Simulation summary

Formula & Symmetry & Method & Result \\
\hline
Ni$_{6}$Zn$_{8}$Ga & R-3 & PET-OMat-S (machine-learned potential) & bulk modulus 110 GPa \\
Pt$_{3}$Cu$_{4}$ & R-3 & r²SCAN & mean Bader basin volume (Pt) 17.1 Å³; mean Bader basin volume (Cu) 10.2 Å³ \\
ordered Ba$_{2}$Sn$_{0.5}$Ge$_{0.5}$ & C2/c & r²SCAN & plasma frequency 1.70 eV; rms Fermi velocity 3.91 ×10⁵ m/s; resistivity times mean free path 77.8 ×10⁻¹⁶ Ω m²; lowest plasma frequency 0.75 eV; highest plasma frequency 2.64 eV; resistivity times mean free path along best axis 38.7 ×10⁻¹⁶ Ω m² \\
RbK2Mn2F7 (rubidium potassium manganese fluoride) & No. 139 & r²SCAN+U & mean electron effective mass 0.54 electron masses \\